Simulation summary

crystal & method & remark & result \\
\hline
orthorhombic Y$_{3}$TaO$_{7}$(110)/rhombohedral SnSb$_{2}$Te$_{4}$(0001) stack & r2SCAN+rVV10 with HSE06 band edges & - & valence offset (film less substrate) -2.84 eV; conduction offset (film less substrate) 2.00 eV \\
cubic GaN(110)/monoclinic LaTaO$_{4}$(100) stack & r2SCAN+rVV10 with HSE06 band edges & - & valence offset (film less substrate) 1.57 eV; conduction offset (film less substrate) -0.43 eV \\
zinc-blende BeTe(110)/cubic AlAs(110) stack & r2SCAN+rVV10 & - & valence offset (film less substrate) 0.31 eV \\
I-42d ZnSnSb2(100) on R-3m CuAlO2(01-12) & r2SCAN+rVV10 with HSE06 band edges & - & valence offset (film less substrate) 1.37 eV; conduction offset (film less substrate) -1.76 eV \\
cubic BeS(110)/trigonal CaMg$_{2}$Bi$_{2}$(10$\bar{1}$1) stack & r2SCAN+rVV10 with HSE06 band edges & - & valence offset (film less substrate) -3.74 eV \\
monoclinic As$_{2}$Se$_{3}$(010)/tetragonal InGaAs$_{2}$(100) [zincblende (110)] stack & r2SCAN+rVV10 with HSE06 band edges & - & valence offset (film less substrate) -0.91 eV; conduction offset (film less substrate) 0.50 eV \\
chalcopyrite MgGeP$_{2}$(001)/triclinic Nb$_{2}$Se$_{9}$(001) stack & r2SCAN+rVV10 with HSE06 band edges & - & valence offset (film less substrate) -0.02 eV; conduction offset (film less substrate) 0.58 eV \\
R-3c AlF3(01-12) on I-42m Zr3GeO8(001) & r2SCAN+rVV10 with HSE06 band edges & - & valence offset (film less substrate) -1.97 eV; conduction offset (film less substrate) 3.06 eV \\
tetragonal NiF$_{2}$(101)/rosiaite-type PbSb$_{2}$O$_{6}$(11$\bar{2}$0) stack & r2SCAN+rVV10 with HSE06 band edges & - & valence offset (film less substrate) -0.918 eV; conduction offset (film less substrate) 1.86 eV \\
cubic InSb(110)/perovskite YScO$_{3}$(001) stack & r2SCAN+rVV10 with HSE06 band edges & - & valence offset (film less substrate) 2.88 eV \\
monoclinic Ba$_{2}$Bi$_{2}$O$_{5}$(100)/hexagonal AlN(10$\bar{1}$0) stack & r2SCAN+rVV10 with HSE06 band edges & - & valence offset (film less substrate) 0.0838 eV; conduction offset (film less substrate) -2.83 eV \\
I4/mmm KrF2(101) on R-3m KNdS2(10-14) & r2SCAN+rVV10 with HSE06 band edges & 4f levels left out & valence offset (film less substrate) -2.38 eV; conduction offset (film less substrate) -0.809 eV \\
cubic Sc$_{4}$C$_{3}$(110)/cubic HfO$_{2}$(110) stack & r2SCAN+rVV10 with HSE06 band edges & - & valence offset (film less substrate) 3.80 eV; conduction offset (film less substrate) -0.660 eV \\
cubic InP(100)/PuBr3-type DyCl$_{3}$(001) stack, coincidence cell 2 & r2SCAN+rVV10 with HSE06 band edges & 4f levels left out & valence offset (film less substrate) 3.95 eV; conduction offset (film less substrate) 0.545 eV \\
tetragonal AlGaAs$_{2}$(112) [zincblende (110)]/tetragonal InGaAs$_{2}$(112) [zincblende (110)] stack, coincidence cell 2 & HSE06 hybrid DFT & not checked against measurements & valence offset (film less substrate) -0.40 eV; conduction offset (film less substrate) 0.77 eV \\
2H-AgAlO$_{2}$(10$\bar{1}$0)/rhombohedral AgScO$_{2}$(0001) stack & r2SCAN+rVV10 with HSE06 band edges & - & valence offset (film less substrate) -1.12 eV; conduction offset (film less substrate) -1.77 eV \\